- trigonal Hf₃CdB₄Bi in P3m1: r²SCAN net moment 0.00 μB/formula unit
- tetragonal CrNi₂PtN in P4/mmm: PBEsol (remark: another spin order may be lower) magnetic moment per formula unit 2.04 μB
- trigonal GeAs₄Te₇ in P-3m1: r²SCAN+D4 net magnetic moment 0.00 μB/formula unit
- cubic V₄Co₃Os in Im-3m: PBEsol (remark: another spin order may be lower) total magnetic moment per formula unit 6.14 μB
- tetragonal Fe₄IrPdSi₂ in P-4m2: LDA (remark: doubtful: it relaxed to a cell whose proportions differ from the given one's by over 8%; another spin order may be lower) total magnetic moment per formula unit 8.50 μB
- triclinic AgCuF₃ in P-1: r²SCAN magnetic moment 0.00 μB per formula unit
- CsLiMoO4 in R3: r²SCAN+U total magnetic moment per formula unit 0.00 μB
- tetragonal ScIn in P4/mmm: r²SCAN magnetic moment 0.00 μB/formula unit
- ThCr2Si2-type BaRu2As2 in I4/mmm: SCAN net moment m per formula unit 0.00 Bohr magnetons
- hexagonal AuHg in P6₃/mmc: r²SCAN net moment 0.00 μB/formula unit
- rhombohedral ZnGaAsTe in R3m: r²SCAN+rVV10 total magnetic moment per formula unit 0.00 μB
- tetragonal LiMnFe₂O₄ in I-4m2: r²SCAN total magnetic moment 0.00 μB per formula unit
- O1-NiO₂ in P-3m1: r²SCAN+U+rVV10 net moment 0.00 μB/formula unit
- trigonal Pb₂Bi₂Te₂Se₂S in P-3m1: HSE06+D3 magnetic moment 0.00 μB per formula unit
- cubic Cs₂RbAuF₆ in Fm-3m: r²SCAN net moment 0.00 μB/formula unit
- trigonal Ge₂Sb₂Po₅ in P-3m1: r²SCAN+D4 magnetic moment 0.00 μB per formula unit
- tetragonal Zr₂MnSb₃ in P-4m2: r²SCAN (remark: the magnetic order is undecided) net moment m per formula unit 3.77 Bohr magnetons
- orthorhombic KCaAl₂F₉ in C222₁: r²SCAN magnetic moment 0.00 μB/formula unit
- RhPt5Ni4 in P4/mmm: HISS total magnetic moment 8.15 μB per formula unit
- spinel LiTi2O4 in Fd-3m: BLYP net moment m per formula unit 0.00 Bohr magnetons
- tetragonal SmCo₂B₂ in I4/mmm: r²SCAN (remark: 4f moments left out) magnetic moment 0.00 μB/formula unit
- hexagonal Sc₅Pb₃ in P6₃/mcm: HSE06+D3 net moment per formula unit 0.00 μB
- Nd2O3 in P-3m1: HSE06 (remark: other calculations of this phase find no net moment) net moment per formula unit 6.0 μB
- ziesite (Cu₂V₂O₇): OFR2 (remark: not the ground state) net moment per formula unit 2.00 μB